With DFT-r2SCAN, we obtain for orthorhombic CaCd2 in Imma a unit-cell volume of 313.2 Å³ and a number of atoms in the cell of 12.
With DFT-PBEsol, we obtain for PbBiAsO6 in P312 a unit-cell volume (9 atoms) of 129.5 Å³.
With DFT-PBEsol, we obtain for monoclinic Hf2IrPdSi2 in P2_1/m a unit-cell volume of 187.5 Å³ and a number of formula units Z of 2.
With DFT-HSE06, we obtain for orthorhombic CuKO2 in Cmcm a unit-cell volume (16 atoms) of 281.3 Å³ and a volume per atom of 17.58 Å³.
Calculations on MnSe in Pmc21 with PET-OMat-S+D3(BJ) (machine-learned potential) (remark: doubtful) yield a unit-cell volume of 99.73 Å³ and a number of atoms in the cell of 4.
With DFT-PBEsol, we obtain for orthorhombic In3PSb2 in Pmm2 a unit-cell volume (12 atoms) of 375.5 Å³.
Calculations on trigonal BGaInP3 in P3m1 with r2SCAN+D3(BJ) yield a unit-cell volume of 113.7 Å³, a number of atoms in the cell of 6 and a volume per atom of 18.94 Å³.
With r2SCAN+rVV10, we obtain for tetragonal PtSiTh in I4_1md a unit-cell volume (12 atoms) of 253.9 Å³ and a volume per atom of 21.16 Å³.
With PET-OMAD-S (machine-learned potential), we obtain for Sn3Si7C2 in P3m1 a unit-cell volume of 250.0 Å³ and a number of formula units Z of 1.
With AM05, we obtain for orthorhombic AlAs2Ga4Sb3 in Imm2 a unit-cell volume of 528.5 Å³ and a number of atoms in the cell of 20.
With PET-MAD-S 1.6 (machine-learned potential), we obtain for orthorhombic AgPdSc in Fmm2 a unit-cell volume of 211.7 Å³ and a number of atoms in the cell of 12.
Calculations on In8P7Sb in P-4m2 with DFT-HSE06 yield a unit-cell volume of 427.1 Å³, a number of atoms in the cell of 16 and a volume per atom of 26.69 Å³.
With PET-OMAD-S (machine-learned potential), we obtain for CuAl4Sb4Te in Cm a unit-cell volume of 563.9 Å³ and a number of atoms in the cell of 20.
With DFT-r2SCAN, we obtain for hexagonal AgGa2PtTi2 in P-6m2 a unit-cell volume of 94.09 Å³ and a number of formula units Z of 1.
With r2SCAN+U, we obtain for orthorhombic NiO5Te2 in Pbcn a unit-cell volume of 460.5 Å³ and a number of atoms in the cell of 32.
With DFT-r2SCAN, we obtain for orthorhombic Cs3Ta2Te6 in C222 a unit-cell volume of 966.0 Å³, a number of formula units Z of 2 and a volume per atom of 43.91 Å³.
With DFT-r2SCAN, we obtain for tetragonal GaPd2SrZn in I4mm a unit-cell volume of 199.4 Å³ and a number of formula units Z of 2.
With vdW-DF3-opt2, we obtain for CdZnSiGeAs4 in I-4 a unit-cell volume (16 atoms) of 379.5 Å³.
Calculations on monoclinic AgCo5Cu2Ni4 in Cm with MACE-MPA-0 (machine-learned potential) yield a unit-cell volume of 281.4 Å³ and a number of formula units Z of 2.
With DFT-PBEsol, we obtain for triclinic GeMg2O10Si3 in P-1 a unit-cell volume (16 atoms) of 161.1 Å³ and a volume per atom of 10.07 Å³.
Calculations on cubic BeNiP in F-43m with DFT-r2SCAN yield a unit-cell volume (Z = 4) of 134.6 Å³ and a volume per atom of 11.22 Å³.
Calculations on Cu4SiGeSe6 in Cm with MACE-MPA-0 (machine-learned potential) yield a unit-cell volume (24 atoms) of 524.1 Å³ and a volume per atom of 21.84 Å³.
With MACE-MPA-0 (machine-learned potential), we obtain for tetragonal FeLaMnSi2 in I-4m2 a unit-cell volume of 167.7 Å³ and a number of atoms in the cell of 10.
Calculations on cubic Gd4MgRh in F-43m with PBE+U yield a unit-cell volume (96 atoms) of 2711 Å³.
With DFT-PBEsol, we obtain for tetragonal BiGaHf2Pt2 in P-4m2 a unit-cell volume of 123.5 Å³ and a number of formula units Z of 1.
Calculations on B1 CHf with DFT-PBEsol yield a unit-cell volume (Z = 4) of 97.98 Å³.
Calculations on MgSnP2 in I-42d with DFT-PBEsol yield a unit-cell volume of 397.3 Å³ and a number of formula units Z of 4.
Calculations on tetragonal Cu3MoTi4 in P4/mmm with BEEF-vdW yield a unit-cell volume (Z = 1) of 121.3 Å³.
With DFT-PBEsol, we obtain for tetragonal AuTi5 in P4/mmm a unit-cell volume of 99.50 Å³ and a number of atoms in the cell of 6.
With DFT-r2SCAN, we obtain for Cu16Fe8Si7AsSe32 in C2 a unit-cell volume (Z = 2) of 2716 Å³ and a volume per atom of 21.22 Å³.
Calculations on rhombohedral SeTe6Zn7 in R-3m with DFT (LDA) yield a unit-cell volume (hexagonal axes) of 910.1 Å³ and a number of atoms in the cell of 42.
Calculations on KCeMgBr6 in P-31c with r2SCAN+U yield a unit-cell volume (Z = 2) of 648.2 Å³ and a volume per atom of 36.01 Å³.